1. K$_3$PrTm$_2$Se$_6$ in C2/m, No. 12: r2SCAN+rVV10 nearest-neighbour bond length d(Tm–Se) 2.85 angstrom, nearest-neighbour bond length d(Pr–Se) 2.97 angstrom, nearest-neighbour bond length d(K–Se) 3.21 angstrom